Simulation summary

Ca<sub>2</sub>Ir<sub>2</sub>ZnAl<sub>3</sub> in #8 by r2SCAN meta-GGA => orbital-resolved DOS at E<sub>F</sub> for Ca 3d (eV⁻¹ per Ca atom) 0.31, orbital-resolved DOS at E<sub>F</sub> for Ir 5d (eV⁻¹ per Ir atom) 0.38, orbital-resolved DOS at E<sub>F</sub> for Zn 3d (eV⁻¹ per Zn atom) 0.016, orbital-resolved DOS at E<sub>F</sub> for Al 3p (eV⁻¹ per Al atom) 0.56
Pb<sub>2</sub>Si in #225 by WC => volume per atom 28.5 A^3/atom
Fm-3m LiBr(100) on top of F-43m GaSb(100) by r²SCAN+rVV10 => work of separation (WoS) 0.206 J m⁻², shortest film–substrate distance 3.16 Å, interface dipole potential step ΔV -0.499 eV
AuCuCoSn in Pmmm by HSE06 hybrid DFT => theoretical energy band gap 0.00 eV